Pt3IrSr4 (space group P-3m1) by r2SCAN+rVV10, from the Fermi surface => mean plasma frequency 3.05 eV
AlRhMoNb (space group P4mm) by DFT-PBEsol => lowest ω_opt(Γ) (< 0 if imaginary) 67.17 cm^-1